DFT results

MgAl2O4 in P3m1 by r²SCAN -> strongest Raman line 410 cm-1, strongest Raman line percent of area 37, mean electronic permittivity 2.92; vs experimental value: MgAl2O4 (Fd-3m): electronic permittivity 3 (from n squared)
AgAlTeSe in I2_12_12_1, silver vacancy by r2SCAN+rVV10 with HSE06 band edges -> transition level above valence band (0/-1) 0.10 eV, transition level below conduction band (0/-1) 1.97 eV
NbVSn in I4mm by r²SCAN -> nearest neighbours (Nb–V) 2.74 Å, nearest neighbours (Nb–Sn) 2.86 Å
Li4Zn(NH2)6 in C222_1 by r²SCAN -> hole mass (along b) 1.3 m_e, hole mass (along c) 5.2 m_e, hole mass (along a) 8.9 m_e